Simulation summary

MgIn2AlSn2 (Ibam) by GGA-PBEsol → cell volume 590.1 Å³, number of formula units Z 4
MgGa2GeN4 (Pmn2_1, #31) by r²SCAN+rVV10 → unit cell volume 183.5 Å³, number of formula units Z 2, volume per atom 11.47 Å³
Ti2ZrRuN4 (P-6m2, #187) by HSE12 → conventional cell volume (8 atoms) 82.57 Å³
TaN2F4 (P-1, #2) by rVV10 → cell volume V 117.7 Å³, number of formula units Z 1